First-principles data

crystal & space group & case & functional & remark & result \\
\hline
Zr$_{6}$SiTe$_{2}$ & P-62m, #189 & - & r2SCAN meta-GGA & - & electrons per atom (filled shells, Zr 4d) 3.3; band centre from the Fermi level (filled shells, Zr 4d) -2.10 eV; electrons per atom (filled shells, Si 3p) 3.0; band centre from the Fermi level (filled shells, Si 3p) -3.26 eV; electrons per atom (filled shells, Te 5s) 1.6; band centre from the Fermi level (filled shells, Te 5s) -13.37 eV \\
TiPtAu & P4/nmm, #129 & - & PBEsol+DMFT & - & largest lasting moment of a d shell in the paramagnet 0.110 μB; largest instantaneous moment of a d shell 1.568 μB; mass enhancement of the quasiparticles 1.114 \\
BaSi on Si(111) & - & - & r2SCAN meta-GGA & - & interface energy 0.516 J/m² \\
Mg3TeO6 & R3 & at 600 K & r2SCAN meta-GGA & - & frequency below which heat is carried (50%) 89 cm-1; frequency below which heat is carried (90%) 221 cm-1 \\
TlMoCl$_{6}$ & R-3m, #166 & - & r2SCAN+U+rVV10 & - & effective density of valence states at 300 K 4.2e+19 per cm³; distance to the next valence band of its spin 0.51 eV; distance to the valence top of the other spin 0.44 eV \\
NbO & Pm-3m & -0.5% uniaxial strain along [111] & N12 & - & lowest optical phonon at the zone centre (negative if imaginary) 184.2 cm⁻¹ \\
CaAg(010) grown on HfTe$_{2}$(0001) & - & - & r2SCAN+rVV10 & - & work of separation 1.12 J/m²; shortest distance across 3.02 Å; contact potential -2.02 eV \\
1T-hafnium diselenide & - & Ta$_{Hf}$ center, under the most favorable growth conditions for the defect & r2SCAN+rVV10 with HSE06 band edges & - & formation energy with Fermi level at valence band top (charge +1) -0.20 eV; formation energy with Fermi level at valence band top (charge 0) 0.58 eV; formation energy with Fermi level at valence band top (charge -1) 1.64 eV \\
marcasite-type ruthenium diantimonide & - & - & r2SCAN meta-GGA & - & specific heat at 300 K 0.208 J/(g K) \\
epsilon-dititanium nitride (110) surface & P4$_{2}$/mnm, #136 & 10.4 Å thick film & PET-OMAD-S (machine-learned potential) & - & surface energy 2.32 J/m² \\
Y$_{6}$Si$_{2}$Se$_{3}$S & C2/m, #12 & - & r2SCAN meta-GGA & - & mean interband ε2 from 800 to 2500 nm 4.4 \\
BiAlPt₂Zr₂ & I4̄2d & at 300 K & r2SCAN meta-GGA & - & lattice thermal conductivity (a) 10 W/(m K); lattice thermal conductivity (b) 10 W/(m K); lattice thermal conductivity (c) 9.2 W/(m K) \\
RbCoFe2Br8 & P1 & - & r2SCAN+U+rVV10 & - & magnetisation 0.19 T \\
MgPaUO$_{6}$ & P-31c, #163 & - & HSE06 hybrid DFT & - & calculated least direct gap 3.77 eV \\
GdOsIrSi$_{2}$ & I-4m2, #119 & - & r2SCAN meta-GGA & - & states at Fermi level with spin-orbit coupling 0.32 per eV per atom \\
VCrMnGa & F-43m, #216 & - & r2SCAN with spin–orbit coupling & - & spin magnetisation 0.68 T \\
Ta$_{2}$WCu & P4/mmm, #123 & - & r2SCAN meta-GGA & - & electrons per atom (filled shells, Ta 5d) 4.0; band centre from the Fermi level (filled shells, Ta 5d) -2.42 eV; electrons per atom (filled shells, W 5d) 5.1; band centre from the Fermi level (filled shells, W 5d) -2.36 eV; electrons per atom (filled shells, Cu 3d) 9.6; band centre from the Fermi level (filled shells, Cu 3d) -3.46 eV \\
Ti4GaN2 & Cmcm & - & r2SCAN meta-GGA & - & electrons per atom (filled shells, Ti 3d) 2.7; band centre from the Fermi level (filled shells, Ti 3d) -2.47 eV; electrons per atom (filled shells, Ga 4s) 1.2; band centre from the Fermi level (filled shells, Ga 4s) -7.15 eV; electrons per atom (filled shells, Ga 4p) 2.6; band centre from the Fermi level (filled shells, Ga 4p) -2.63 eV \\
Mn$_{7}$C$_{3}$ & Pnma, #62 & - & r2SCAN meta-GGA & - & resistivity times mean free path along worst axis 49.1 ×10⁻¹⁶ Ω m² \\
CsKHgO2 & I4mm & - & r2SCAN meta-GGA & - & mean Bader basin volume (Cs) 34.4 Å³; mean Bader basin volume (K) 22.3 Å³; mean Bader basin volume (Hg) 32.9 Å³; mean Bader basin volume (O) 18.4 Å³ \\
Cu$_{6}$AuZn$_{12}$ & R-3, #148 & - & r2SCAN meta-GGA & - & permittivity at 633 nm (ε1) -17; permittivity at 633 nm (ε2) 20 \\
TiV$_{2}$As$_{3}$ & Pmc2$_{1}$, #26 & - & r2SCAN meta-GGA & - & states at the Fermi level 0.26 per eV per atom \\
VRh$_{4}$Zn$_{2}$In & P4/mmm, #123 & - & r2SCAN meta-GGA & - & field gradient Vzz (V) 0.68 ×10²¹ V/m²; field gradient's asymmetry (V) 0.00; quadrupole coupling size (V) 0.858 MHz; highest NQR line (V) 0.184 MHz; field gradient Vzz (Rh) -4.11 ×10²¹ V/m²; field gradient's asymmetry (Rh) 0.70 \\
non-crystalline Si$_{51}$C$_{21}$N$_{15}$H$_{13}$ (mass density 2.253 g cm⁻³) & - & - & r2SCAN+rVV10 & a learned potential made the glass & Young's modulus 140.037 GPa; mean bond length 1.950 Å; formation energy -0.106 eV/atom; pressure -3.580 GPa \\